Computed values

Mo₂FeTe₄ in P1̄; PET-OMat-S (machine-learned potential); cell volume V (14 atoms) 348.2 Å³
TlZnInI₂Br₄ in C2; DFT-HSE06; unit cell volume (18 atoms) 656.1 Å³
CdMgTe2 in P4/mmm; DFT-PBE; unit-cell volume 112.5 Å³; number of formula units Z 1
cubic RbPbI₃; DFT-PBEsol; unit cell volume (Z = 1) 244.3 Å³